| Formula | Space group | Theory | Result |
|---|---|---|---|
| Sc2ZnAl2 intermetallic | P4/mbm, #127 | r2SCAN | Fermi-level density of states 0.38 per eV per atom |
| Ti3SiN4 | Pm-3m | r2SCAN | unscreened Drude plasma energy 5.97 eV; smallest eigenvalue of the unscreened plasma frequency tensor 5.53 eV; lowest bulk plasmon energy 13.52 eV; LSPR quality factor −ε′/ε″ (λ = 633 nm) 1.6; solar absorptance of an opaque sample 26 %; T_lum (film thickness 10 nm) 51 % |
| Zr3RhCu2Al3 intermetallic | P-62m, #189 | MS2 | DOS near EF (about ±0.2 eV) 0.763 states/eV per atom |
| Na/SiGe (110) | - | r2SCAN | specific interface energy γi 0.270 J/m² |